DFT results

CeB6 (space group Pm-3m) | DFT (PBE) | ρ: 4.87 g/cm3 | decomposition energy (negative if stable): -54 meV/atom | crystal binding energy relative to isolated atoms: 6.50 eV atom⁻¹ | D(EF): 0.81 per eV per atom [expt.: density 4.87 g/cm³ (cubic)]
jimboite (Mn3(BO3)2) | r2SCAN+U | ρ: 4.06 g/cm3 | decomposition energy (negative if stable): -13 meV/atom [expt.: density 3.98 g/cm³ (jimboite, measured specific gravity)]
fcc Al | r2SCAN meta-GGA | ρ: 2.82 g/cm3 | decomposition energy (negative if stable): 1 meV/atom | crystal binding energy relative to isolated atoms: 3.59 eV atom⁻¹ | D(EF): 0.37 per eV per atom [expt.: density 2.7 g/cm³ (cubic, 293 K), cohesive energy 3.42 eV per atom (sublimation energy)]
RhPt2Bi3 (space group P3m1, No. 156), without spin polarization | r2SCAN+D4 | ρ: 13.32 g/cm3 | D(EF): 0.558 per eV per atom